Sn2Ag3Ge3P6 [No. 217], S_{P} defect, at the allowed chemical potentials that minimize its formation energy | r²SCAN with HSE06 band edges (remark: further charges may be stable) | defect formation energy with E_F halfway between the VBM and CBM: 1.25 eV
AlCuSeS [No. 24], H_{i} defect, at the allowed chemical potentials that minimize its formation energy | r²SCAN with HSE06 band edges | defect formation energy with E_F halfway between the VBM and CBM: 1.77 eV
SnCuLa3Se7 [No. 173], F_{Se} defect, growth environment most conducive to this defect, lattice site 6c (0.1, 0.25, 0.47) | r²SCAN+rVV10 with HSE06 band edges | defect formation energy with E_F halfway between the VBM and CBM: 1.75 eV
GaMg2SbN4 [No. 31], V_{N} defect, 2a site at x = 0, y = 0.34, z = 0.13, in equilibrium with the competing phases the host would decompose into | r²SCAN with HSE06 band edges (remark: further charges may be stable) | defect formation energy with E_F halfway between the VBM and CBM: 0.97 eV
Cu3KTe2 [No. 12], V_{Cu} defect, 4i site at (0.09, 0, 0.41), under the growth conditions most favorable for the defect | r²SCAN with HSE06 band edges | defect formation energy with E_F halfway between the VBM and CBM: -0.49 eV
Bi6TeO12 [No. 148], Sn_{Bi} defect, at the allowed chemical potentials that minimize its formation energy | r²SCAN+rVV10 with HSE06 band edges | defect formation energy with E_F halfway between the VBM and CBM: 1.54 eV
MgBi2O6 [No. 136], O_{i} defect, in equilibrium with the competing phases the host would decompose into | r²SCAN with HSE06 band edges | defect formation energy with E_F halfway between the VBM and CBM: 1.13 eV
β-LiAsSe2, F_{Se} defect, at (0.01, 0.26, 0.52) on Wyckoff site 4a, growth optimized to form this defect | r²SCAN with HSE06 band edges | defect formation energy with E_F halfway between the VBM and CBM: 1.59 eV
Li5AlO4 [Pbca], Mg on Al's site, in the growth that favours it most | r²SCAN with HSE06 band edges (remark: further charges may be stable) | defect formation energy with E_F halfway between the VBM and CBM: 0.27 eV
ordered Sr0.25Ca0.75O [No. 221], V_{Sr} defect, at the allowed chemical potentials that minimize its formation energy | r²SCAN with HSE06 band edges | defect formation energy with E_F halfway between the VBM and CBM: 0.96 eV
ordered Mg0.2Hg0.8Se [No. 119], V_{Se} defect, growth environment most conducive to this defect, lattice site 2c (0, 0.5, 0.25) | r²SCAN+rVV10 with HSE06 band edges | defect formation energy with E_F halfway between the VBM and CBM: 0.24 eV
SnPF7 [No. 1], Cl_{F} defect, at (0.54, 0.92, 0.87) on Wyckoff site 1a, growth optimized to form this defect | r²SCAN+rVV10 with HSE06 band edges | defect formation energy with E_F halfway between the VBM and CBM: 0.52 eV